Simulation summary

formula  symmetry  theory  result
orthorhombic Fe3Ni3Al2  #47  DFT-r2SCAN  ΔE_hull 75 meV atom⁻¹; cohesive energy of the solid 4.69 eV/atom; electronic DOS g(EF) 0.66 per eV per atom; bare electronic specific heat coefficient γ 12.56 mJ/(mol K²); density ρ 7.05 g/cc
Zr4NbNi5Sn5  R3m  DFT-r2SCAN  ΔE_hull 13 meV atom⁻¹; cohesive energy of the solid 5.23 eV/atom; electronic DOS g(EF) 0.28 per eV per atom; bare electronic specific heat coefficient γ 9.9 mJ/(mol K²); density ρ 7.94 g/cc; SOC-corrected formation energy -0.647 eV/atom
monoclinic La4SnBi2Se  #10  r2SCAN+rVV10  ΔE_hull 27 meV atom⁻¹; cohesive energy of the solid 4.96 eV/atom; electronic DOS g(EF) 0.13 per eV per atom; bare electronic specific heat coefficient γ 2.40 mJ/(mol K²); density ρ 7.12 g/cc; SOC-corrected formation energy -1.435 eV/atom
BaLa5Sb6  C2/m  r2SCAN+rVV10  ΔE_hull 56 meV atom⁻¹; cohesive energy of the solid 4.76 eV/atom; electronic DOS g(EF) 0.48 per eV per atom; bare electronic specific heat coefficient γ 13.4 mJ/(mol K²); density ρ 6.00 g/cc; SOC-corrected formation energy -1.426 eV/atom